* NaCu2AsSe4 in I-42m: r²SCAN unit-cell volume 376.8 Å³, number of formula units Z 2, volume per atom 23.55 Å³
* B2 MgY in Pm-3m: r²SCAN unit cell volume 55.48 Å³, number of formula units Z 1